| Formula | Space group | Theory | Result |
|---|---|---|---|
| trigonal Li2HfI6 | P-31m, no. 162 | HSE06+D3 | volume of the unit cell 316.3 Å³; number of atoms in the cell 9 |
| cristobalite-like boron phosphate | - | DFT-r2SCAN | volume of the unit cell (Z = 2) 126.3 Å³ |
| cubic HfPdAgAl | F-43m, no. 216 | DFT-PBEsol | volume of the unit cell 266.1 Å³; number of atoms in the cell 16; volume per atom 16.63 Å³ |
| tetragonal LiTiHf2O6 | I4/m, no. 87 | DFT-PBEsol | volume of the unit cell 196.9 Å³; number of formula units Z 2; volume per atom 9.844 Å³ |
| triclinic BaVSn2F8 | P-1, no. 2 | DFT-PBEsol | volume of the unit cell (12 atoms) 191.2 Å³ |
| tetragonal Sr4PbS5 | I4/m, no. 87 | DFT-HSE06 | volume of the unit cell (Z = 2) 547.3 Å³ |
| simple cubic bismuth | - | revPBE+D3 | volume of the unit cell 34.23 Å³; number of atoms in the cell 1 |
| tetragonal RbInSn | P4/nmm, no. 129 | DFT-r2SCAN | volume of the unit cell 216.5 Å³; number of atoms in the cell 6; volume per atom 36.09 Å³ |
| monoclinic titanium tritelluride | P21/m, no. 11 | rev-vdW-DF2 | volume of the unit cell (Z = 2) 215.2 Å³ |
| rhombohedral TaTi5C3 | R3, no. 146 | DFT-PBEsol | volume of the unit cell (hexagonal axes) 349.9 Å³; number of formula units Z 3 |
| cubic MgLaScCd | F-43m, no. 216 | TM | volume of the unit cell 415.5 Å³; number of formula units Z 4 |
| LaAu2Zn2 | I4/mmm | GAM | volume of the unit cell (10 atoms) 228.8 Å³ |
| hexagonal iron germanide | - | DFT-PBEsol | volume of the unit cell 83.41 Å³; number of atoms in the cell 6 |
| orthorhombic BaSnSeS2 | Pnma, no. 62 | HSE06+D3 | volume of the unit cell (Z = 4) 490.4 Å³ |
| tetragonal Au2SnSb | P4/mmm, no. 123 | rMS-RPBEl | volume of the unit cell 91.33 Å³; number of atoms in the cell 4 |
| monoclinic Lu3ScH4O4Se4 | Cm, no. 8 | DFT-PBEsol | volume of the unit cell 483.2 Å³; number of atoms in the cell 32; volume per atom 15.10 Å³ |